Cs2CaCdAs2 (#115) was studied in HSE06, where its calculated minimum direct band gap equals 1.55 eV and its calculated E_g (with SOC) equals 1.36 eV.

Experimentally, LiAlO2 (γ, P41212) has a density of 2.55 g/cm³. Within r²SCANh, LiAlO2 (#122) is found to have a calculated minimum direct band gap of 7.06 eV, a crystallographic density D_x of 2.74 g/cm³ and an E_compound − E_competing phases of 36 meV per atom.

Within HSE06, Ta2VO6 (#12) is found to have a calculated minimum direct band gap of 2.57 eV and a calculated E_g (with SOC) of 2.54 eV.

Within HSE06, (H3O)Na3(UO2)2(SeO3)4·H2O (#2) is found to have a calculated minimum direct band gap of 3.89 eV, a calculated E_g (with SOC) of 3.67 eV and a calculated direct band gap with SOC of 3.68 eV.

FeOF (#84) was studied in HSE06, where its calculated minimum direct band gap equals 3.86 eV.

Within HSE06, Rb2KCaCl5 (#71) is found to have a calculated minimum direct band gap of 5.75 eV and a calculated E_g (with SOC) of 5.72 eV.

HgZn4Se5 (#160) was studied in HSE06, where its calculated minimum direct band gap equals 1.26 eV.

Within r²SCAN+U+rVV10, MnNpI6 (P-31m) is found to have a calculated minimum direct band gap of 1.07 eV and a calculated E_g (with SOC) of 1.04 eV.

NaRuO2F2 (#14) was studied in HSE06, where its calculated minimum direct band gap equals 1.92 eV.

Ba4N2HI (#166) was studied in HSE06, where its calculated minimum direct band gap equals 2.01 eV, its calculated E_g (with SOC) equals 1.94 eV and its calculated direct band gap with SOC equals 2.00 eV.

Rb3SrMg2Cl9 (#164) was studied in HSE06, where its calculated minimum direct band gap equals 6.39 eV and its calculated E_g (with SOC) equals 6.26 eV.

Within HSE06, AgGaCr2O8·2H2O (#2) is found to have a calculated minimum direct band gap of 2.72 eV and a calculated E_g (with SOC) of 2.66 eV.

Within HSE06, USnSe3 (#11) is found to have a calculated minimum direct band gap of 1.17 eV.

Within HSE06, NbS2 (Cmcm) is found to have a calculated minimum direct band gap of 0.64 eV.

TlSn2VCl8 (#2) was studied in r²SCAN+U+rVV10, where its calculated minimum direct band gap equals 1.35 eV and its calculated E_g (with SOC) equals 1.28 eV.

Within HSE06, Tl2MgNiAl4F18 (#2) is found to have a calculated minimum direct band gap of 5.41 eV.